Simulation summary

orthorhombic InVO<sub>4</sub>(011) deposited on cubic RbH(110)
functional: r2SCAN+rVV10 with HSE06 band edges
valence band discontinuity ΔE<sub>v</sub> (positive if higher in InVO<sub>4</sub>): -3.17 eV
conduction band discontinuity ΔE<sub>c</sub> (positive if higher in InVO<sub>4</sub>): -2.43 eV

cubic KTaO<sub>3</sub>(100) deposited on cubic GaAs(100), lattice match 2
functional: r2SCAN+rVV10 with HSE06 band edges
valence band discontinuity ΔE<sub>v</sub> (positive if higher in KTaO<sub>3</sub>): -3.67 eV
conduction band discontinuity ΔE<sub>c</sub> (positive if higher in KTaO<sub>3</sub>): -1.55 eV

cubic Si(100) deposited on trigonal La<sub>2</sub>O<sub>2</sub>Se(01-11)
functional: r2SCAN+rVV10 with HSE06 band edges
valence band discontinuity ΔE<sub>v</sub> (positive if higher in Si): 1.80 eV
conduction band discontinuity ΔE<sub>c</sub> (positive if higher in Si): -0.35 eV

rhombohedral YOF(0001) deposited on tetragonal MnF<sub>2</sub>(100)
functional: r2SCAN+rVV10 with HSE06 band edges
valence band discontinuity ΔE<sub>v</sub> (positive if higher in YOF): -1.02 eV
conduction band discontinuity ΔE<sub>c</sub> (positive if higher in YOF): 0.82 eV

tetragonal InGaAs<sub>2</sub>(001) [zincblende (100)] deposited on cubic CdS(100), lattice match 2
functional: r2SCAN+rVV10
remark: not checked against measurements
valence band discontinuity ΔE<sub>v</sub> (positive if higher in InGaAs<sub>2</sub>): 1.03 eV
conduction band discontinuity ΔE<sub>c</sub> (positive if higher in InGaAs<sub>2</sub>): -0.25 eV

cubic Cu<sub>3</sub>NbSe<sub>4</sub>(100) deposited on tetragonal BaTiO<sub>3</sub>(100)
functional: r2SCAN+rVV10 with HSE06 band edges
valence band discontinuity ΔE<sub>v</sub> (positive if higher in Cu<sub>3</sub>NbSe<sub>4</sub>): -0.144 eV
conduction band discontinuity ΔE<sub>c</sub> (positive if higher in Cu<sub>3</sub>NbSe<sub>4</sub>): -1.28 eV

tetragonal ZnSiAs<sub>2</sub>(100) deposited on cubic GaP(100), lattice match 2
functional: r2SCAN+rVV10
remark: not checked against measurements
valence band discontinuity ΔE<sub>v</sub> (positive if higher in ZnSiAs<sub>2</sub>): 0.35 eV
conduction band discontinuity ΔE<sub>c</sub> (positive if higher in ZnSiAs<sub>2</sub>): -0.09 eV

SnSe(100) (Pnma) deposited on monoclinic LaVO<sub>4</sub>(001)
functional: r2SCAN+rVV10 with HSE06 band edges
valence band discontinuity ΔE<sub>v</sub> (positive if higher in SnSe): 3.72 eV
conduction band discontinuity ΔE<sub>c</sub> (positive if higher in SnSe): -0.412 eV